DFT results

crystal & space group & system & theory & result \\
\hline
amorphous Te0.8Si0.14Ga0.06 & - & - & a learned potential & density 5.058 g/cm³; number density 27.643 atoms/nm³; mean coordination 2.572 \\
MgCrF5 & Immm & - & r²SCAN+U shifted to the HSE06 gap & onset of direct absorption at 1 per μm 6.86 eV; calculated onset above band gap 1.32 eV; onset of direct absorption at 10 per μm 6.94 eV; direct absorption at 589 nm 0.00 per μm; efficiency of an ideal solar cell 0.5 μm thick by direct absorption 0.0 % \\
K2MnHf3S8 & R3m & - & r²SCAN+rVV10 shifted to the HSE06 gap & calculated onset above band gap 0.27 eV; onset of direct absorption at 10 per μm 3.14 eV; direct absorption at 589 nm 1.2 per μm; efficiency of an ideal solar cell 0.5 μm thick by direct absorption 16.2 % \\
KLiZrSe3 & P21/m & - & r²SCAN+rVV10 & electron effective mass 0.88 m_e \\
CaLaGaO4 & Pnma & - & r²SCAN & largest Pockels coefficient 0.00 pm/V; largest n3r 0.00 pm/V; largest n3r over the permittivity along the field 0.00 pm/V \\
Sc3OS & Cmcm & - & r²SCAN & interband ε2 (3 eV) 5.5; interband ε2 (5 eV) 5.2 \\
Ag3BO3 & R32 & - & r²SCAN & resistivity times mean free path along worst axis 130 ×10⁻¹⁶ Ω m² \\
CaNi4Zn & F-43m & - & r²SCAN & magnetic moment 0.25 μB/atom \\
TiRuSi (110) surface & Ima2 & - & r²SCAN & surface energy 2.56 J/m2 \\
K6MnTe4 & P63mc & - & r²SCAN+rVV10 & mean phonon frequency (K) 104 cm-1; mean phonon frequency (Mn) 149 cm-1; mean phonon frequency (Te) 78 cm-1 \\
CoPd2Pt & P4/mmm & - & r²SCAN & mean Bader basin volume (Co) 10.7 Å³; mean Bader basin volume (Pd) 14.7 Å³; mean Bader basin volume (Pt) 16.4 Å³ \\
Cs2NaCrAs2 & Ibam & - & r²SCAN+SOC & magnetic anisotropy constant 0.016 MJ/m³; magnetic anisotropy energy 0.018 meV per magnetic atom; spin magnetisation 0.19 T \\
Fe2MnSi (100) surface & Fm-3m & MnSi termination above 2 Fe & r²SCAN & work function 3.51 eV \\
La2Zn2O5 & Pnma & - & r²SCAN+rVV10 & bulk modulus 124 GPa \\
Sc2Hf & Cm & - & r²SCAN & calculated band gap with spin-orbit coupling 0.00 eV \\
Pr2O2Te & I4/mmm & at T = 600 K & r²SCAN & frequency below which heat is carried (50%) 74 cm-1; frequency below which heat is carried (90%) 388 cm-1 \\